PBEsol run on TaRuPd4 (F-43m, cubic) finished: second-order elastic constant C44 = 89.13 GPa, maximum atom-resolved spin moment = 0.712 Bohr magnetons, Poisson's ratio from the Hill-averaged bulk and shear moduli = 0.331, polycrystalline longitudinal sound velocity = 5.181 km s⁻¹, isotropic aggregate V_S = 2.607 km s⁻¹, θ_D^el = 351.6 K
r2SCAN run on V5RhPt4 (P4/mmm) finished: average net Bader charge per V atom = 1.10 e, average net Bader charge per Rh atom = -1.05 e, average net Bader charge per Pt atom = -1.11 e
r2SCAN+rVV10 run on Tc(CO)3(OH)·H2O (I-4, tetragonal) finished: electron DOS effective mass = 3.7 mₑ, CB effective density of states at 300 K = 1.8e+20 per cm³, energy separation between the two lowest conduction bands = 0.08 eV, valence band DOS mass = 27 mₑ, effective density of states in the valence band at 300 K = 3.4e+21 per cm³, energy separation ΔE to the next valence band = 0.00 eV
r2SCAN run on PbSb2O6-type calcium metaantimonate (P-31m, trigonal) finished: hole effective mass m_h* in the (001) plane = 8.6 mₑ, hole effective mass along [001] = 2.5 mₑ
HSEsol run on Cs4Ge(P2Se6)2 (Pca2_1, orthorhombic) finished: calculated band gap = 2.42 eV [experiment: Cs4Ge(P2Se6)2 (orthorhombic): band gap = 2.0 eV]
r2SCAN run on BaMgAg2Ga (Imm2, orthorhombic) finished: density of electronic states at ε_F = 0.55 per eV per atom
r2SCAN run on CsCuAlF6 (Pnma) (remark: has imaginary modes) finished: most negative phonon frequency = -45 cm^-1, phonon cut-off frequency ν_max = 696 cm^-1, highest LO phonon frequency at Γ = 696 cm^-1
r2SCAN run on Hf2ZrPd2Cu2As4 (Pm) finished: resistivity–mean free path product along the worst axis = 37.2 ×10⁻¹⁶ Ω m²
PBEsol run on CdHgZn6Te8 (Cm, monoclinic), uniaxial strain ε = -1.5% along [010] finished: hole conductivity effective mass (directional harmonic mean) = 0.192 mₑ, strain energy = 1.253 meV atom⁻¹, longitudinal stress in uniaxial tension (+) or compression (−) = -0.854 GPa
r2SCAN run on LiYbW2O8 (P2/c) finished: minimum W–O interatomic distance = 1.78 Å, minimum Li–O interatomic distance = 2.03 Å, minimum Yb–O interatomic distance = 2.19 Å
HSE06 run on AgCu3O2 (R-3m, rhombohedral) finished: calculated smallest direct gap = 1.97 eV, calculated band-gap energy (incl. SOC) = 1.89 eV
r2SCAN run on yttrium trialuminide (P6_3/mmc, hexagonal) finished: volume per atom = 19.2 Å³ per atom
r2SCAN run on Sc3MgN (P2/m) finished: K = 70.8 GPa
r2SCAN run on orthorhombic lanthanum scandate finished: u_rms(La) along a at 298 K = 0.073 Å, √⟨u_b²⟩ of La at 298 K = 0.073 Å, root mean square atomic displacement (La, ∥ c, 298 K) = 0.072 Å, u_rms(Sc) along a at 298 K = 0.062 Å, √⟨u_b²⟩ of Sc at 298 K = 0.061 Å, root mean square atomic displacement (Sc, ∥ c, 298 K) = 0.062 Å
r2SCAN+rVV10 run on Rb2CoMnS4 (Fddd, orthorhombic) finished: plasma frequency = 0.28 eV, Fermi-surface rms average of v_F = 0.89 ×10⁵ m/s, resistivity–mean free path product (ρλ) = 634 ×10⁻¹⁶ Ω m², minimum plasma frequency = 0.18 eV, largest principal plasma frequency = 0.39 eV, electrical resistivity times electron mean free path (ρ·λ) for transport along the best axis = 366 ×10⁻¹⁶ Ω m²
r2SCAN run on Ca2RuO4 (Cmce) finished: spin polarization P of the electric current = -100 %